formula & space group & case & functional & remark & result \\
\hline
3R-RhAgO2 & - & antisite silver on the rhodium sublattice (Ag_Rh), in the growth that favours it most & r²SCAN with HSE06 band edges & - & formation energy with Fermi level at valence band top (charge -2) 5.04 eV \\
LiBO2 & I-42d & interstitial H, in the growth that favours it most & r²SCAN with HSE06 band edges & - & formation energy with Fermi level at valence band top (charge +1) -1.42 eV; formation energy with Fermi level at valence band top (charge 0) 4.64 eV; formation energy with Fermi level at valence band top (charge -1) 8.86 eV \\
bismuth orthogermanate (Bi4Ge3O12) & I-43d, #220 & native bismuth interstitial (Bi_i), in the growth that favours it most & r²SCAN with HSE06 band edges & - & formation energy with Fermi level at valence band top (charge +3) -4.42 eV; formation energy with Fermi level at valence band top (charge +2) -1.66 eV; formation energy with Fermi level at valence band top (charge 0) 4.72 eV; formation energy with Fermi level at valence band top (charge -2) 11.06 eV; formation energy with Fermi level at valence band top (charge -3) 15.10 eV \\
beryllium diphosphide (BeP2) & C2/c, #15 & arsenic-on-phosphorus substitution (As_P), site 4e at 0 0.56 0.25, in the growth that favours it most & r²SCAN with HSE06 band edges & - & formation energy with Fermi level at valence band top (charge 0) 0.07 eV \\
BaZrO3 & R-3c & interstitial H, in the growth that favours it most & r²SCAN with HSE06 band edges & - & formation energy with Fermi level at valence band top (charge +1) -1.40 eV; formation energy with Fermi level at valence band top (charge -1) 6.41 eV \\
ordered Ba0.5Sr0.5ZnOSe & P3m1, #156 & nitrogen-on-oxygen substitution (N_O), site 1c at 2/3 1/3 0.93, in the growth that favours it most & r²SCAN with HSE06 band edges & - & formation energy with Fermi level at valence band top (charge +1) 2.42 eV; formation energy with Fermi level at valence band top (charge 0) 2.97 eV; formation energy with Fermi level at valence band top (charge -1) 4.80 eV \\
low carnegieite (AlNaSiO4) & - & boron-on-silicon substitution (B_Si), site 4a at 0.22 0.05 0.37, in the growth that favours it most & r²SCAN with HSE06 band edges & further charges may be stable & formation energy with Fermi level at valence band top (charge 0) 1.15 eV; formation energy with Fermi level at valence band top (charge -1) 4.22 eV \\
Ba2SrAs4 & Fdd2 & Sr vacancy, in the growth that favours it most & r²SCAN+rVV10 with HSE06 band edges & further charges may be stable & formation energy with Fermi level at valence band top (charge -2) 3.17 eV \\
ordered GaSb0.75As0.25 & I-42m, #121 & magnesium-on-gallium substitution (Mg_Ga), in the growth that favours it most & r²SCAN+rVV10 with HSE06 band edges & - & formation energy with Fermi level at valence band top (charge 0) 0.92 eV; formation energy with Fermi level at valence band top (charge -1) 0.94 eV \\
MgS & F-43m & S vacancy, in the growth that favours it most & r²SCAN with HSE06 band edges & - & formation energy with Fermi level at valence band top (charge +2) -3.17 eV; formation energy with Fermi level at valence band top (charge +1) -0.94 eV; formation energy with Fermi level at valence band top (charge 0) 1.54 eV; formation energy with Fermi level at valence band top (charge -1) 6.12 eV; formation energy with Fermi level at valence band top (charge -2) 11.50 eV \\
ordered BaSe0.8S0.2 & Immm, #71 & potassium-on-barium substitution (K_Ba), site 2a at 0 0 0, in the growth that favours it most & r²SCAN+rVV10 with HSE06 band edges & further charges may be stable & formation energy with Fermi level at valence band top (charge +1) 1.82 eV; formation energy with Fermi level at valence band top (charge 0) 0.94 eV; formation energy with Fermi level at valence band top (charge -1) 1.28 eV \\
HfCa2O4 & Pbam, #55 & lithium-on-calcium substitution (Li_Ca), in the growth that favours it most & r²SCAN with HSE06 band edges & - & formation energy with Fermi level at valence band top (charge +1) 1.62 eV; formation energy with Fermi level at valence band top (charge 0) 1.95 eV; formation energy with Fermi level at valence band top (charge -1) 2.92 eV \\
DyTlSe2 & R-3m, #166 & fluorine-on-selenium substitution (F_Se), in the growth that favours it most & r²SCAN+rVV10 with HSE06 band edges & - & formation energy with Fermi level at valence band top (charge +1) 0.69 eV; formation energy with Fermi level at valence band top (charge 0) 1.96 eV; formation energy with Fermi level at valence band top (charge -1) 3.50 eV \\
CuYTeS & P2_1/c, #14 & fluorine-on-sulfur substitution (F_S), in the growth that favours it most & r²SCAN with HSE06 band edges & - & formation energy with Fermi level at valence band top (charge +1) 1.06 eV; formation energy with Fermi level at valence band top (charge 0) 2.19 eV; formation energy with Fermi level at valence band top (charge -1) 3.73 eV \\
monoclinic AlNbO4 & C2/m & O vacancy, site 4i at 0.37 0 0.81, in the growth that favours it most & r²SCAN with HSE06 band edges & - & formation energy with Fermi level at valence band top (charge +2) -4.81 eV; formation energy with Fermi level at valence band top (charge +1) -1.56 eV \\
BaZn2(AsO4)2 & P21/c & Zn on Ba's site, in the growth that favours it most & r²SCAN with HSE06 band edges & - & formation energy with Fermi level at valence band top (charge +2) 0.55 eV; formation energy with Fermi level at valence band top (charge 0) 1.44 eV; formation energy with Fermi level at valence band top (charge -1) 6.18 eV; formation energy with Fermi level at valence band top (charge -2) 11.49 eV \\
PtSi3P2 & P1 & N on P's site, site 1a at 0.94 0.56 0.6, in the growth that favours it most & r²SCAN with HSE06 band edges & - & formation energy with Fermi level at valence band top (charge 0) 1.55 eV \\
BiMgVO5 & P21/c & interstitial H, in the growth that favours it most & r²SCAN with HSE06 band edges & - & formation energy with Fermi level at valence band top (charge +1) -1.75 eV; formation energy with Fermi level at valence band top (charge 0) 1.45 eV; formation energy with Fermi level at valence band top (charge -1) 5.33 eV \\
gallium monoselenide (GaSe) & C2/m, #12 & selenium vacancy (V_Se), site 4i at 0.34 0 0.94, in the growth that favours it most & r²SCAN+rVV10 with HSE06 band edges & further charges may be stable & formation energy with Fermi level at valence band top (charge +2) 1.43 eV; formation energy with Fermi level at valence band top (charge +1) 1.62 eV; formation energy with Fermi level at valence band top (charge 0) 1.60 eV; formation energy with Fermi level at valence band top (charge -1) 3.11 eV; formation energy with Fermi level at valence band top (charge -2) 4.86 eV; formation energy with Fermi level at valence band top (charge -3) 7.65 eV \\
MgSn(BO3)2 & R-3 & Sb on Sn's site, in the growth that favours it most & r²SCAN with HSE06 band edges & - & formation energy with Fermi level at valence band top (charge +1) -3.07 eV; formation energy with Fermi level at valence band top (charge -1) 5.03 eV \\
Sr2Ca(BO3)2 & R-3m & Be on B's site, in the growth that favours it most & r²SCAN with HSE06 band edges & further charges may be stable; The perfect crystal gains by a distortion that a defect or a carrier set off in another calculation, so it is probably unstable at 0 K, and these numbers are for the undistorted form & formation energy with Fermi level at valence band top (charge +1) 1.90 eV; formation energy with Fermi level at valence band top (charge 0) 1.54 eV; formation energy with Fermi level at valence band top (charge -1) 2.84 eV \\
GaLaSr2O5 & Fmmm, #69 & gallium vacancy (V_Ga), in the growth that favours it most & r²SCAN with HSE06 band edges & further charges may be stable & formation energy with Fermi level at valence band top (charge +1) 2.69 eV; formation energy with Fermi level at valence band top (charge 0) 3.36 eV; formation energy with Fermi level at valence band top (charge -1) 4.20 eV; formation energy with Fermi level at valence band top (charge -2) 5.88 eV; formation energy with Fermi level at valence band top (charge -3) 7.43 eV \\
ordered TiPtSn0.5Si0.5 & Pm, #6 & boron-on-silicon substitution (B_Si), site 1a at 0.25 0 0.24, in the growth that favours it most & r²SCAN with HSE06 band edges & - & formation energy with Fermi level at valence band top (charge +1) 3.08 eV; formation energy with Fermi level at valence band top (charge 0) 3.20 eV; formation energy with Fermi level at valence band top (charge -1) 3.35 eV \\
ordered Sb2Se1.5S1.5 & Pmc2_1, #26 & antisite sulfur on the antimony sublattice (S_Sb), site 2b at 0.5 0.21 0.62, in the growth that favours it most & r²SCAN+rVV10 with HSE06 band edges & further charges may be stable & formation energy with Fermi level at valence band top (charge +1) 0.54 eV; formation energy with Fermi level at valence band top (charge -1) 1.94 eV \\